Lu2Si3N4O3 [P-421m] by MACE-MPA-0 (machine-learned potential) → volume of the conventional unit cell 278.0 Å³, number of formula units Z 2, volume per atom 11.59 Å³
TlAgSe2 [I-42d] by DFT-PBEsol → volume of the conventional unit cell (16 atoms) 454.5 Å³